DFT results

Within GGA-PBEsol, Cs₂NaFeF₆ [Fm3̄m] is found to have a unit cell volume (Z = 4) of 656.4 Å³.
Nb₅V₂ [C2/m] was studied in GGA-PBEsol, where its conventional cell volume equals 227.9 Å³ and its number of formula units Z equals 2.
Within MACE-MPA-0 (machine-learned potential), B3 MgO is found to have a unit cell volume (Z = 4) of 97.56 Å³.
Within PET-OMAD-S (machine-learned potential), VTa4TiC6 [P-3m1] is found to have a volume of the unit cell of 124.9 Å³ and a number of formula units Z of 1.
Within r²SCAN, CoPd₂Te₂ [Ibam] is found to have a unit cell volume of 367.0 Å³ and a number of atoms in the cell of 20.
Er₂CuSb₄ [P4̄m2] was studied in r²SCAN, where its unit cell volume (7 atoms) equals 173.0 Å³.
Within r²SCAN, MgZn₂Cd₃SeSTe₄ [Cm] is found to have a unit-cell volume of 713.4 Å³ and a number of atoms in the cell of 24.
KGeP [P63mc] was studied in r²SCAN+rVV10, where its volume of the conventional unit cell (Z = 2) equals 148.6 Å³.